Formula	Space group	Theory	Result
SrCa3P2I2	R-3m	r2SCAN	total spin moment 0.00 μB per formula unit
Co2NiAs2O8	P21/c	PBE+U	magnetic moment 0.00 μB/formula unit